DFT results

crystal, space group, case, functional, remark, result, lab value
oxammite ((NH4)2C2O4·H2O), -, -, r2SCAN+rVV10, -, 11 component of the elastic stiffness tensor in Voigt notation 61.1 GPa; 12 component of the elastic stiffness tensor in Voigt notation 30.0 GPa; 13 component of the elastic stiffness tensor in Voigt notation 19.7 GPa; 22 component of the elastic stiffness tensor in Voigt notation 70.2 GPa; 23 component of the elastic stiffness tensor in Voigt notation 27.9 GPa; 33 component of the elastic stiffness tensor in Voigt notation 29.0 GPa, -
monoclinic NaTaI6, C2/m, -2% isotropic strain within the (010) plane, PET-MAD-S 1.6+D3(BJ) (machine-learned potential), -, average volume per atom 36.5 Å3/atom, -
rhombohedral Ta2Cr3Si, R-3m, -, DFT (r2SCAN), -, enthalpy of formation -0.27 eV atom⁻¹, -
tetragonal ScFe3Rh4, P4/mmm, -, DFT (r2SCAN), -, 3d-projected electron count per Sc site in the occupied bands 1.9; E_F-referenced center of mass of the occupied Sc 3d partial DOS -3.19 eV; 3d-projected electron count per Fe site in the occupied bands 6.4; E_F-referenced center of mass of the occupied Fe 3d partial DOS -4.14 eV; 4d-projected electron count per Rh site in the occupied bands 8.4; E_F-referenced center of mass of the occupied Rh 4d partial DOS -3.26 eV, -
Ni4SbAs3, Pmmn, -, DFT (PBEsol), -, modulus of rigidity (G) 52 GPa; E-modulus 139 GPa, -
IrPdSi, Pnma, -, DFT (r2SCAN), -, incompressibility 217 GPa, -
K3AlF6, Fm-3m, -2% biaxial strain in the (001) plane, G0W0+BSE, -, binding energy E_b of the lowest-energy direct exciton 1.697 eV; n at 589 nm including e–h interaction 1.393, unstrained K3AlF6 (I41/a): refractive index = 1.377 (at 589 nm)
"LaSeF(10-12) (P6_3/mmc) covered by PdGe(101) (Pnma), coincidence cell 2", -, -, r2SCAN+rVV10 with HSE06 band edges, this method failed a lab check: a barrier's change between two metals on one substrate, barrier height Φ_Bn 0.717 eV; barrier height Φ_Bp 1.73 eV, -